{"formula": "Ti2Pt2AlSb", "sg": "I-42d", "xc": "r2SCAN", "Fröhlich electron-phonon coupling parameter for holes": 0.473, "binding energy of the hole polaron [meV]": 15, "effective LO phonon energy ħω_LO [meV]": 31}
{"formula": "ordered Mg0.75Hg0.25Te", "sg": "P-43m", "case": "substitutional N impurity at the Te site", "xc": "r2SCAN+rVV10 with HSE06 band edges", "full width at half maximum of the emission band at 300 K for electron capture at charge 0 [eV]": 0.39}